First-principles data

- Cu1 Ir1 in P$\bar{6}$m2: PBEsol intrinsic resistivity at 300 K 20.0 μΩ·cm
- TaV in Pm-3m: r2SCAN intrinsic resistivity at 300 K 21.2 μΩ·cm